Compound	Symmetry	Method	Remark	Result
Ni2LiNa3K2O4	C222	DFT-HSE06	another spin order may be lower	net moment per formula unit 2.00 μB
ZnMoF6	R-3	DFT-HSE06	-	net magnetic moment 2.0 μB per formula unit
L12 Pd3Fe	-	WC	-	net magnetic moment 4.27 μB per formula unit
FeLiF3	Cmc21	DFT-r2SCAN	-	M_tot per f.u. 0.00 μ_B
Hg3AsSe4Br	P63mc	HSEsol	-	net moment 0.00 μB/formula unit
NaSbTe2	R-3m	DFT-HSE06	-	magnetic moment 0.00 μB per formula unit
Zn4TiO5	P-1	r2SCAN+U	-	total spin moment 0.00 μB per formula unit
HfCr4Al3	P4/mmm	DFT-r2SCAN	another spin order may be lower	magnetic moment per formula unit 10.51 μB
NiCo2Fe	P4mm	DFT-HSE06	another spin order may be lower	magnetic moment per formula unit 7.48 μB
PdIn	Pm-3m	DFT-r2SCAN	-	total spin moment 0.00 μB per formula unit
FeCsO2	Cmce	DFT-HSE06	-	M_tot per f.u. 0.00 μ_B
CrZrCN	P3m1	HSE03	another spin order may be lower	net moment 2.64 μB/formula unit
monoclinic potassium acid carbonate	P21/c	PBE0	-	net magnetic moment 0.00 μB/formula unit
MoLa4SbSe2	P2/m	DFT-HSE06	another spin order may be lower	magnetic moment 1.10 μB per formula unit
cubic trilithium bismuthide	-	r2SCAN+rVV10	-	M_tot per f.u. 0.00 μ_B
Cr3MnS6	R3	DFT-r2SCAN	-	net magnetic moment 13.0 μB per formula unit